Computed values

r²SCAN+rVV10 predicts that hexagonal ScAl3C3 (10-14) grown on tetragonal tin dioxide (110) has an ideal work of separation (W_sep) of 3.11 J m-2, a minimum interfacial distance of 1.78 Å and an interfacial dipole of -0.629 eV.